Calculated properties

Calculations on GaAl$_2$Te$_3$ (C2/m, No. 12) with DFT-HSE06 yield a theoretical bandgap in the monolayer limit of 2.38 eV. Calculations on ordered Hg$_{0.5}$Cd$_{0.5}$Te (Pbcn, No. 60) with DFT-HSE06 yield a theoretical bandgap in the monolayer limit of 2.22 eV. Calculations on GeP (R$\bar{3}$m, No. 166) with DFT-HSE06 yield a theoretical bandgap in the monolayer limit of 2.07 eV. Calculations on Bi(NO$_3$)$_3$ (P2$_1$/c, No. 14) with DFT-HSE06 yield a theoretical bandgap in the monolayer limit of 5.15 eV. Calculations on ZrSnS$_4$ (C2/m, No. 12) with DFT-HSE06 yield a theoretical bandgap in the monolayer limit of 1.16 eV. With DFT-HSE06, we obtain for CdI$_2$ (P3m1, No. 156) a theoretical bandgap in the monolayer limit of 3.45 eV. Calculations on Na$_2$TeI$_6$ (R$\bar{3}$, No. 148) with DFT-HSE06 yield a theoretical bandgap in the monolayer limit of 2.93 eV. Calculations on Al$_2$P$_4$S$_{13}$ (P$\bar{1}$, No. 2) with DFT-HSE06 yield a theoretical bandgap in the monolayer limit of 3.48 eV.